compound & space group & theory & formation energy [eV per atom] & experiment \\
\hline
Eu₂ScSbO₆ & C2/m & DFT-r2SCAN & -2.92 & - \\
ferric oxide & P3m1 & r2SCAN+U & -1.62 & Fe2O3 (α, R-3c): formation enthalpy = -825.5 kJ/mol, or -1.7111 eV/atom (298 K) \\
CsLaHfO₄ & Pnma & HSEsol & -3.08 & - \\
Y₃Ge₂ & P4/mbm & DFT-r2SCAN & -0.89 & - \\
Zr2Bi & I4/mmm & r2SCAN+rVV10 & -0.40 & - \\
SbB₃O₆ & C2 & DFT-HSE06 & -2.21 & - \\
CaPtIn₂ & Cmcm & DFT-r2SCAN & -0.82 & - \\
chalcopyrite zinc germanium arsenide & - & DFT-PBE & -0.17 & formation enthalpy = -73.2 kJ/mol \\
RbSc₄Se₅ & R3m & r2SCAN+rVV10 & -1.85 & - \\
marcasite FeS2 & Pnnm & DFT-PBEsol & -0.71 & formation enthalpy = -169.4 kJ/mol (marcasite, 298 K) \\
LaYOs₄ & F-43m & DFT-r2SCAN & -0.12 & - \\
Na₆ZrO₅ & I4mm & DFT-r2SCAN & -2.07 & - \\
BaAuO₂ & P4/mmm & r2SCAN+rVV10 & -1.61 & - \\
Lu₂Ni₆B & Fm-3m & DFT-PBE & -0.46 & - \\
lanthanum disilicide & P6/mmm & DFT-r2SCAN & -0.66 & LaSi2 (I41/amd): formation enthalpy = -183 kJ/mol (298 K) \\
Li₅Zr₂ & R-3m & PW91 & 0.36 & - \\
ThCo₃B & R-3m & DFT-r2SCAN & -0.20 & - \\
ThTeF₂ & Pmmn & r2SCAN+D4 & -3.32 & - \\
CoCO3 & R-3c & r2SCAN+U & -1.52 & formation enthalpy = -725.1 kJ/mol, or -1.5031 eV/atom (298 K) \\
KLiMnTe2 & I-4m2 & r2SCAN+rVV10 & -1.03 & - \\
LiInBi & F-43m & DFT-r2SCAN & -0.24 & - \\
Li₂PbCl₆ & P312 & r2SCAN+rVV10 & -1.44 & - \\
RuIrCuAg & P4mm & DFT-r2SCAN & 0.16 & - \\
anti-Ruddlesden-Popper Sr4P2O & I4/mmm & DFT-PBE & -1.56 & - \\